Computed values

Within r2SCAN+rVV10 shifted to the HSE06 gap, Tl2BiInBr6 (R3) is found to have a calculated onset energy in excess of the band gap E<sub>g</sub> of 0.14 eV, an absorption threshold for vertical transitions at α = 10 μm⁻¹ of 2.89 eV, a direct-transition absorption coefficient α(589 nm) of 0.00 per μm and a maximum theoretical PV efficiency for a 0.5-micrometer-thick absorber (direct absorption only) of 8.7 %.
Within r2SCAN+U shifted to the HSE06 gap, Bi2CuMnO6 (C2) is found to have a calculated onset energy in excess of the band gap E<sub>g</sub> of 0.34 eV, an absorption threshold for vertical transitions at α = 10 μm⁻¹ of 2.76 eV, a direct-transition absorption coefficient α(589 nm) of 0.00 per μm and a maximum theoretical PV efficiency for a 0.5-micrometer-thick absorber (direct absorption only) of 12.8 %.